r2SCAN+rVV10 with HSE06 band edges predicts that the Te_Bi defect in intermetallic LaPdBi (F-43m) (growth conditions giving the lowest defect formation energy) has a formation energy with Fermi level in mid gap of 0.36 eV. r2SCAN+rVV10 with HSE06 band edges predicts that N on Se's site in Te2Se (P63mc) (in the growth that favours it most) has a formation energy with Fermi level in mid gap of 3.33 eV. r2SCAN with HSE06 band edges predicts that the Ce_Na defect in Na2BeB2O5 (C2/c) (growth conditions giving the lowest defect formation energy) has a formation energy with Fermi level in mid gap of 0.59 eV. r2SCAN+rVV10 with HSE06 band edges predicts that the F_Se defect in Ge4Se9 (Pca21) (4a site at x = 0.15, y = 0.34, z = 0.48, growth conditions giving the lowest defect formation energy) has a formation energy with Fermi level in mid gap of 1.27 eV. r2SCAN with HSE06 band edges gives the Rh_Zr defect in sodium rhodium zirconium oxide NaRhZrO4 (Imma) (growth conditions giving the lowest defect formation energy) (remark: further charges may be stable; Its formation energy is below zero at every Fermi level, so either the crystal takes up this defect in bulk, or a competing phase that would limit it isn't listed) a formation energy with Fermi level in mid gap of -0.58 eV. r2SCAN with HSE06 band edges gives the Se_Sb defect in iridium antimonide IrSb2 (P21/c) (4e position (0.16, 0.64, 0.32), grown under conditions most conducive to this defect) (remark: further charges may be stable) a formation energy with Fermi level in mid gap of 0.54 eV. r2SCAN with HSE06 band edges gives the Pr_Ga defect in alpha-Ga4GeO8 (Wyckoff position 4i (0.46, 0, 0.28), at the chemical potential limit that most favours the defect) a formation energy with Fermi level in mid gap of 1.63 eV. r2SCAN with HSE06 band edges gives the C_O defect in Li2Mg2(SO4)3 (Pbcn) (Wyckoff position 8d at (0.18, 0.17, 0.74), chemical potential limit that minimizes the defect formation energy) (remark: further charges may be stable) a formation energy with Fermi level in mid gap of 5.18 eV.